Simulation summary

PBEsol+DMFT predicts that NiSc5 in P6_3/mmc, no. 194 has an electronic heat capacity coefficient γ of 26.064 mJ/(mol K²).

PBEsol+DMFT gives Cu2NiCo4 in C2/m, no. 12 an electronic heat capacity coefficient γ of 116.83 mJ/(mol K²).

PBEsol+DMFT gives MoCrAs2 in Pmc2_1, no. 26 an electronic heat capacity coefficient γ of 15.720 mJ/(mol K²).

PBEsol+DMFT gives the (10-11) surface of Cr2Ti2C3 in R-3m, no. 166 (slab thickness = 5.1 Å) an electronic heat capacity coefficient γ of 31.066 mJ/(mol K²).